- VMoP2 (Pmc21): r2SCAN unit cell volume 111.6 Å³, number of formula units Z 2
- rhombohedral Ni3S2: r²SCAN0 unit cell volume (hexagonal axes, 15 atoms) 232.3 Å³
- Ti4CO4 (C2/m): r2SCAN unit cell volume (18 atoms) 188.8 Å³
- CoRhAl2 (P4/mmm): SevenNet-0 (machine-learned potential) unit cell volume 50.66 Å³, number of formula units Z 1